First-principles data

BiCs2O6Re in R3m by r2SCAN (remark: without LO-TO splitting) => highest-frequency Γ mode without LO–TO splitting 897 1/cm